DFT results

1. TiCu$_{2}$P (110) in No. 141: r2SCAN surface energy σ 1.49 J m-2
2. Ag3SbS4 in I-42m, (101) surface: r2SCAN (remark: perhaps lowered by a distortion) surface energy σ 0.26 J m-2
3. AgCd$_{2}$GaSe$_{4}$ (110) in No. 121: r2SCAN+rVV10 surface energy σ 0.48 J m-2
4. Mn$_{22}$GaB$_{6}$ (100) in No. 216: r2SCAN surface energy σ 2.13 J m-2
5. ZrO2 in Pa-3, (221) surface: r2SCAN (remark: perhaps lowered by a distortion) surface energy σ 1.06 J m-2; vs experiment: ZrO2 (monoclinic, P21/c): mean surface energy = 2.9 J/m² (surface enthalpy, hydrated surface, averaged over facets, calorimetry on nanoparticles)
6. MoSi$_{2}$ (001) in No. 62, outermost layer Mo, subsurface Si: r2SCAN surface energy σ 2.76 J m-2
7. ScHf$_{4}$Rh$_{5}$ (110) in No. 123, slab thickness = 4.6 Å: r2SCAN+SOC (remark: doubtful: it includes the strain energy of another functional's geometry) surface energy σ 1.60 J m-2
8. CaBeO$_{2}$ (11$\bar{2}$1) in No. 152: r2SCAN surface energy σ 1.43 J m-2
9. InAlSb2 in P-4m2, (100) surface: r2SCAN+rVV10 surface energy σ 0.65 J m-2
10. Sc$_{4}$ZrN$_{5}$ (001) in No. 139: r2SCAN surface energy σ 1.47 J m-2
11. AlTi2O5 in Cmcm, (011) surface: r2SCAN surface energy σ 0.97 J m-2
12. AlB2-type ZrB2 in P6/mmm, (10-11) surface, ending in B over Zr: r2SCAN surface energy σ 2.94 J m-2